Simulation summary

| crystal | space group | case | theory | remark | result |
|---|---|---|---|---|---|
| In$_{0.0625}$Al$_{0.75}$Ga$_{0.1875}$N–Al$_x$Ga$_{1-x}$N (x = 0.3125) heterointerface on a (0001) GaN substrate | - | - | HSE06+SOC | this method failed a lab check: barrier for holes | E$_v$(In$_{0.0625}$Al$_{0.75}$Ga$_{0.1875}$N) - E$_v$(Al$_{0.3125}$Ga$_{0.6875}$N) -0.209 eV |
| Ca4Mg3Cu2 | C2/m | - | DFT-r2SCAN | - | ρ × λ (worst axis) 22.8 ×10⁻¹⁶ Ω m² |
| NiSn$_4$ | Ccce, orthorhombic | - | DFT-r2SCAN | - | ħω_p (intraband, unscreened) 5.19 eV; lowest unscreened intraband plasma energy over electric-field directions 5.01 eV; lowest plasmon energy 14.18 eV; LSPR quality factor −ε′/ε″ (λ = 633 nm) 0.52; percentage of solar radiation absorbed by an opaque slab 28 %; daylight transmittance of a 10 nm film 12 % |
| Mn$_3$Fe/HfO$_2$ | - | - | r2SCAN with HSE06 band edges | a learned potential made the glass; doubtful | hole Schottky barrier 3.842 eV |
| film of fcc Pt(111) on tetragonal Zr$_9$S$_2$(001) | - | - | r2SCAN+rVV10 | - | work of separation (WoS) 6.13 J/m^2; minimum distance across the interface d$_{min}$ 2.59 angstrom; work function of Pt minus that of Zr$_9$S$_2$ 2.23 eV |
| In$_2$AlN$_3$ | Cmc2$_1$, orthorhombic | free carriers (electrons) | r2SCAN+SOC | - | maximum PF/τ at 300 K 1.6 ×10¹⁰ W/(m K² s); maximum PF/τ at 600 K 4.3 ×10¹⁰ W/(m K² s); maximum PF/τ at 900 K 7.7 ×10¹⁰ W/(m K² s) |
| AgSnO(AsO4) | C2/c | - | DFT-r2SCAN | - | F$_{vib}$ including zero-point energy at 50 K 66 meV/atom; F$_{vib}$ including zero-point energy at 100 K 64 meV/atom; F$_{vib}$ including zero-point energy at 200 K 52 meV/atom; F$_{vib}$ including zero-point energy at 298 K 32 meV/atom; F$_{vib}$ including zero-point energy at 600 K -65 meV/atom; F$_{vib}$ including zero-point energy at 1000 K -247 meV/atom |
| La$_2$Ni$_3$MnGa$_4$ | P-4m2, tetragonal | - | DFT-PBEsol | - | mean atomic volume 17.2 Å^3/atom |
| indium oxide | Pnma, orthorhombic | - | r2SCAN+SOC | The undoped crystal's own electrons and holes change the coefficient by 10 μV/K or more up to 10¹⁸ per cm³ at 600 K and up to 10¹⁹ at 900 K, and the second set's often at heavier doping and lower temperature too. Those values, of which some even have their sign reversed, hang on the gap, and on giving electrons and holes the same relaxation time. r2SCAN usually makes a gap too narrow. HSE06 gives these bands a gap of 1.68 eV | a-axis Seebeck coefficient α$_a$ (undoped, T = 600 K) -626 uV/K; a-axis Seebeck coefficient α$_a$ (undoped, T = 900 K) -412 uV/K; Seebeck coefficient along b at zero doping and T = 600 K -678 uV/K; Seebeck coefficient along b at zero doping and T = 900 K -435 uV/K; thermoelectric power of the undoped crystal parallel to the c axis at 600 K -685 uV/K; thermoelectric power of the undoped crystal parallel to the c axis at 900 K -440 uV/K |
| Rb2RuBr6 | Fm-3m | - | DFT-PBEsol | - | minimum optical phonon frequency ω$_{min}$ at the Γ point (imaginary modes negative) 27.50 cm^-1 |
| Cr2As3 | C2/m | - | DFT-r2SCAN | - | d ln M/d ln V 0.95; bulk modulus (K) 84.3 GPa |
| Mg$_2$CdZn$_2$Se$_5$ | Imm2, orthorhombic | - | r2SCAN+rVV10 | - | electron band mass 0.17 m₀ |
| Ga$_3$PSe$_3$ | Pmn2$_1$, orthorhombic | - | DFT-r2SCAN | - | electron Fröhlich parameter α$_e$ 0.355; polaron binding energy E$_{pol}$ (electron) 10 meV; electron-polaron mass m$_{pol}$ 0.17 m₀; dimensionless Fröhlich hole–phonon coupling constant 0.960; binding energy E$_{pol}$ of a hole polaron 29 meV; hole polaron effective mass 1.2 m₀ |
| HgCdO2 | C2/m | - | r2SCAN+SOC | The undoped crystal's own electrons and holes change the coefficient by 10 μV/K or more up to 10¹⁸ per cm³ at 900 K, and the second set's often at heavier doping and lower temperature too. Those values hang on the gap, and on giving electrons and holes the same relaxation time. r2SCAN usually makes a gap too narrow. HSE06 gives these bands a gap of 1.97 eV | electrical conductivity per relaxation time σ/τ of the undoped material at 600 K 0.00070 ×10¹⁸ per Ω m s; electrical conductivity per relaxation time σ/τ of the undoped material at 900 K 0.033 ×10¹⁸ per Ω m s |
| LaTaIr | P4/nmm, tetragonal | - | DFT-r2SCAN | - | 5d-projected local density of states at the Fermi level per eV per lanthanum atom 0.73; 4f-projected local density of states at the Fermi level per eV per lanthanum atom 0.086; 5d-projected local density of states at the Fermi level per eV per tantalum atom 0.66; 5d-projected local density of states at the Fermi level per eV per iridium atom 0.18 |
| Y2Mo3Si4 | P21/c | - | DFT-r2SCAN | - | elastic constant C$_{11}$ 291 GPa; elastic constant C$_{12}$ 112 GPa; elastic constant C$_{13}$ 92.0 GPa; elastic constant C$_{22}$ 286 GPa; elastic constant C$_{23}$ 86.3 GPa; elastic constant C$_{33}$ 318 GPa |